Simulation summary

r²SCAN run on PdPtZn4 (C2/m) finished: reflectance at 450 nm = 47 %, reflectance at 550 nm = 61 %, reflectance at 633 nm = 68 %, reflectance at 650 nm = 69 %